Simulation summary

Formula  Symmetry  Method  Result
TiZrSi2  #26  r2SCAN+rVV10  unit cell volume 129.9 Å³; number of formula units Z 2
ordered Mg0.75Cd0.25Te  #215  DFT (LDA)  unit cell volume (8 atoms) 261.2 Å³
Ag2MgGeTe4  #121  PET-OMat-S (machine-learned potential)  unit cell volume (16 atoms) 525.2 Å³; volume per atom 32.83 Å³
CuY  #221  revTPSS  unit cell volume (2 atoms) 40.68 Å³
Pd2Co5  #12  DFT-r2SCAN  unit cell volume (Z = 2) 169.9 Å³
VAu3Al  P-1  DFT-r2SCAN  unit cell volume (10 atoms) 162.7 Å³; volume per atom 16.27 Å³
calcium selenide  #194  DFT-r2SCAN  unit cell volume (Z = 2) 105.9 Å³
iridarsenite (iridium diarsenide)  #14  DFT-r2SCAN  unit cell volume 212.1 Å³; number of atoms in the cell 12
HgZn2S2Se  #156  DFT (LDA)  unit cell volume 127.9 Å³; number of atoms in the cell 6
WTeMoO9  Amm2  PET-OMAD-S (machine-learned potential)  unit cell volume (24 atoms) 336.6 Å³
AlInNSb  #156  DFT-PBEsol  unit cell volume (4 atoms) 85.42 Å³; volume per atom 21.35 Å³
cubic perovskite SrFeO3  Pm-3m  PET-OMat-S (machine-learned potential)  unit cell volume 59.46 Å³; number of atoms in the cell 5
In4AuRh2  #166  DFT-r2SCAN  unit cell volume (hexagonal axes) 441.0 Å³; number of formula units Z 3
BaSr2Ga2Si2  Immm  DFT-r2SCAN  unit cell volume (Z = 2) 395.5 Å³; volume per atom 28.25 Å³
Sn7Ni6Li2  #156  DFT-r2SCAN  unit cell volume 252.4 Å³; number of atoms in the cell 15
GaAlIn2Se4  #1  PET-OMat-S (machine-learned potential)  unit cell volume 234.8 Å³; number of formula units Z 1